formula, symmetry, case, functional, result, experimental value
Li₃Sr₂C₆O₆N₆F, "P6₃/m, no. 176", T/K = 300, DFT-r2SCAN, "phonon thermal conductivity 2.1 W m-1 K-1; lattice contribution to thermal conductivity in the isotopically pure limit 2.2 W m-1 K-1; lattice thermal conductivity κL for 100 nm grains 1.8 W m-1 K-1; phonon thermal diffusivity Dph 0.90 mm²/s; isochoric volumetric heat capacity 2.33 MJ/(m³ K); anharmonic linewidth/frequency (heat-capacity-weighted, %) 3.5", -
CuAl5Se8, F-43m, at 300 K, DFT-r2SCAN, "phonon thermal conductivity 5.6 W m-1 K-1; lattice contribution to thermal conductivity in the isotopically pure limit 5.7 W m-1 K-1; lattice thermal conductivity κL for 100 nm grains 3.1 W m-1 K-1; phonon thermal diffusivity Dph 3.1 mm²/s; isochoric volumetric heat capacity 1.82 MJ/(m³ K); anharmonic linewidth/frequency (heat-capacity-weighted, %) 2.1", -
TlGdTe₂, "R3̄m, no. 166", T/K = 300, r2SCAN+rVV10, "phonon thermal conductivity 1.3 W m-1 K-1; lattice contribution to thermal conductivity in the isotopically pure limit 1.3 W m-1 K-1; lattice thermal conductivity κL for 100 nm grains 0.99 W m-1 K-1; phonon thermal diffusivity Dph 1.1 mm²/s; isochoric volumetric heat capacity 1.18 MJ/(m³ K); anharmonic linewidth/frequency (heat-capacity-weighted, %) 3.2", "thermal conductivity = 0.5 W/(m K) (298 K, approximate value)"
ordered Mg₀.₅Cd₀.₅S, "Pna2₁, no. 33", T/K = 300, DFT-r2SCAN, κph ∥ a 6.7 W m-1 K-1; lattice thermal conductivity κl in the b direction 7.0 W m-1 K-1; κph ∥ c 7.2 W m-1 K-1, -
Th₂PON, "P3m1, no. 156", T/K = 600, DFT-r2SCAN, κph ∥ a 7.0 W m-1 K-1; lattice thermal conductivity κl in the b direction 7.0 W m-1 K-1; κph ∥ c 5.9 W m-1 K-1, -